According to r2SCAN+rVV10, ThTaN3 (Pnma) has a r2SCAN+rVV10 work of adhesion Wad with Cu(001) of 1.29 J m-2, an interfacial energy γ with the copper (001) surface calculated using r2SCAN+rVV10 of 2.82 J m-2 and a r2SCAN+rVV10 wetting ratio with Cu(001) of 0.32.